First-principles data

## Cu3NbSe3S (space group R3m)
DFT-r2SCAN results
strongest Raman line: 265 cm-1
strongest Raman line percent of area: 43
strongest Raman line efficiency: 2400 ×10⁻⁹ per cm per sr
total Raman efficiency: 5500 ×10⁻⁹ per cm per sr
mean electronic permittivity: 6.76

## Mg2TeSe (space group #122)
r2SCAN+rVV10 and r2SCAN results
strongest Raman line: 272 cm-1
strongest Raman line percent of area: 59
strongest Raman line efficiency: 96 ×10⁻⁹ per cm per sr
total Raman efficiency: 160 ×10⁻⁹ per cm per sr
mean electronic permittivity: 4.67

## Cu2YLaO2Te2 (space group #99)
DFT-r2SCAN results
strongest Raman line: 108 cm-1
strongest Raman line percent of area: 28
strongest Raman line efficiency: 450 ×10⁻⁹ per cm per sr
total Raman efficiency: 1600 ×10⁻⁹ per cm per sr
mean electronic permittivity: 8.06

## BeZnGe2As4 (space group I-4)
DFT-r2SCAN results
strongest Raman line: 474 cm-1
strongest Raman line percent of area: 23
strongest Raman line efficiency: 7200 ×10⁻⁹ per cm per sr
total Raman efficiency: 32000 ×10⁻⁹ per cm per sr
mean electronic permittivity: 12.16

## NbAg3Te4 (space group #215)
r2SCAN+rVV10 and r2SCAN results
strongest Raman line: 160 cm-1
strongest Raman line percent of area: 45
strongest Raman line efficiency: 4700 ×10⁻⁹ per cm per sr
total Raman efficiency: 10000 ×10⁻⁹ per cm per sr
mean electronic permittivity: 7.21

## SiTe (space group Cmc21)
r2SCAN+rVV10 and r2SCAN results
strongest Raman line: 69 cm-1
strongest Raman line percent of area: 51
strongest Raman line efficiency: 39000 ×10⁻⁹ per cm per sr
total Raman efficiency: 77000 ×10⁻⁹ per cm per sr
mean electronic permittivity: 10.68

## V2Bi4O11 (space group #8)
DFT-r2SCAN results
strongest Raman line: 54 cm-1
strongest Raman line percent of area: 15
strongest Raman line efficiency: 560 ×10⁻⁹ per cm per sr
total Raman efficiency: 3700 ×10⁻⁹ per cm per sr
mean electronic permittivity: 5.53

## BiLa3O3 (space group #12)
DFT-r2SCAN results
strongest Raman line: 258 cm-1
strongest Raman line percent of area: 32
strongest Raman line efficiency: 10000 ×10⁻⁹ per cm per sr
total Raman efficiency: 32000 ×10⁻⁹ per cm per sr
mean electronic permittivity: 8.93